DFT results

Al₇Mn₄(001) in No. 139, slab: large; learned potential, on a structure that it relaxed and DFT didn't; H adsorption energy from a machine-learned potential (geometry optimized with that potential, not DFT) 0.09 eV; N adsorption energy from a machine-learned potential (geometry optimized with that potential, not DFT) -0.97 eV; ΔE_H* − ΔE_N* (ML potential, geometry relaxed by the same potential and not by DFT) 1.05 eV
HgPt4Te3 in Pm, (001) surface; learned potential, on a structure that it relaxed and DFT didn't; H adsorption energy from a machine-learned potential (geometry optimized with that potential, not DFT) -0.04 eV